Calculated properties

Calculations on kotoite-type nickel orthoborate with r2SCAN+U yield a hole effective mass along the c axis of 3.4 m_e, a hole effective mass along a of 3.7 m_e and a b-axis hole mass m<sub>h</sub>,b of 9.3 m_e.
With hybrid DFT (HSE06), we obtain for Lu2Ge2O7 (P21) a calculated direct gap E<sub>g</sub>^dir of 4.50 eV and a calculated E<sub>g</sub> (with SOC) of 4.46 eV.
With DFT-PBEsol, we obtain for orthorhombic ordered Mg<sub>0.75</sub>Cd<sub>0.25</sub>O (Pmmm, orthorhombic) (remark: without LO-TO splitting) a highest-frequency Γ mode without LO–TO splitting of 570 cm⁻¹.
Calculations on tetragonal Rh<sub>2</sub>YGe<sub>2</sub> (P4/nmm, tetragonal) with DFT (r2SCAN) yield an incompressibility of 153 GPa.
Calculations on cubic magnesium plumbide (Fm-3m, cubic) with DFT (r2SCAN) yield a polycrystalline shear modulus G of 33.3 GPa, an isotropic Young's modulus of 79.4 GPa, an orientation-averaged Poisson's ratio of 0.192, an elastic stiffness constant C<sub>11</sub> of 81.1 GPa, an elastic stiffness constant C<sub>12</sub> of 23.9 GPa and an elastic stiffness constant C<sub>13</sub> of 23.9 GPa. In the lab, Mg2Pb (Fm-3m) shows a shear modulus of 28.3 GPa, a Young's modulus of 68.2 GPa, a Poisson's ratio of 0.21, a C11 of 71.7 GPa and a C12 of 22.1 GPa.
Calculations on tetragonal HfTi<sub>3</sub>CN<sub>3</sub> (I4mm, tetragonal) with MACE-MPA-0 (machine-learned potential) yield an enthalpy of formation of -1.60 eV/atom.
With DFT (r2SCAN), we obtain for orthorhombic Zn<sub>10</sub>Cu<sub>2</sub>Zr (Fmmm, orthorhombic) a bare plasma frequency ω<sub>pl</sub> of 5.06 eV, a root mean square (RMS) electron velocity on the Fermi surface of 7.59 ×10⁵ m/s, an interconnect figure of merit ρλ of 15.6 ×10⁻¹⁶ Ω m², a lowest Drude plasma frequency of 4.48 eV, a maximum plasma frequency of 5.98 eV and a figure of merit ρλ along the optimal transport axis of 11.8 ×10⁻¹⁶ Ω m².
Calculations on Ru4PdAl5 (P4/mmm) with DFT (r2SCAN) yield a ruthenium 4d density of states at the Fermi energy per eV per ruthenium atom of 1.21, a palladium 4d density of states at the Fermi energy per eV per palladium atom of 0.17 and an aluminum 3p density of states at the Fermi energy per eV per aluminum atom of 0.16.